Simulation summary

Compound  Space group  Theory  Remark  Result
ScCoCuGa  #216  DFT-r2SCAN  -  cell volume 227.8 Å³; number of formula units Z 4
Sr3Pb5TeBr14  Imm2  HSE06+D3  -  unit-cell volume (46 atoms) 1369 Å³
Zr5Se6Te4  #164  r2SCAN+rVV10  -  unit cell volume 415.4 Å³; number of formula units Z 1; volume per atom 27.69 Å³
Ba2ZrPbO6  #123  DFT-PBE  -  cell volume (Z = 1) 159.9 Å³
Ru6Rh7Co  #156  MACE-MPA-0 (machine-learned potential)  -  volume of the unit cell 192.9 Å³; number of atoms in the cell 14
CuAl  #194  DFT-PBEsol  -  unit-cell volume (4 atoms) 53.22 Å³
TiGeO2  #2  r2SCAN+U  -  unit cell volume 686.9 Å³; number of formula units Z 12
monoclinic HfO2  P21/c  DFT-PBE  -  unit-cell volume 141.6 Å³; number of formula units Z 4
RuMo17S36  Amm2  HSE06+D3  -  unit cell volume (Z = 2) 1799 Å³
rock-salt tin monophosphide  -  DFT-r2SCAN  -  unit cell volume (Z = 4) 171.3 Å³
La3CS2  #70  DFT-r2SCAN  -  unit cell volume 2328 Å³; number of formula units Z 16
C6H7AgN2O2S  #14  r2SCAN+rVV10  -  unit cell volume (76 atoms) 755.4 Å³
zinc tin nitride  #115  DFT-PBE  -  conventional cell volume (Z = 1) 55.66 Å³; volume per atom 13.91 Å³
Ti3Pd4Sb4  #121  DFT-r2SCAN  -  conventional cell volume 464.6 Å³; number of formula units Z 2
TaNbMn  Ima2  DFT-HSE06  -  unit cell volume (Z = 4) 190.0 Å³
FeCrTe5  #58  r2SCAN+rVV10  -  volume of the unit cell (28 atoms) 732.8 Å³
La3Tm2Ru2  #15  DFT-r2SCAN  -  volume of the unit cell (Z = 4) 769.7 Å³
BaPbTi2O6  #107  DFT-PBE  doubtful: it relaxed to a cell whose proportions differ from the given one's by over 8%  conventional cell volume (20 atoms) 279.4 Å³
LiInAs  #164  DFT-r2SCAN  -  volume of the unit cell (6 atoms) 136.9 Å³
La3Se2S  #139  r2SCAN+rVV10  -  unit cell volume 325.8 Å³; number of atoms in the cell 12
Cs3Cu3As2  #166  DFT (LDA)  -  unit cell volume (hexagonal axes, 24 atoms) 664.7 Å³
Sn2Ge2STe3  #8  PET-OMat-S (machine-learned potential)  -  cell volume V 462.9 Å³; number of atoms in the cell 16
CuV2As2O10  #14  PBE+U  -  unit cell volume 381.0 Å³; number of atoms in the cell 30; volume per atom 12.70 Å³
La3MoO7  #19  r2SCAN+U  -  unit cell volume 657.4 Å³; number of formula units Z 4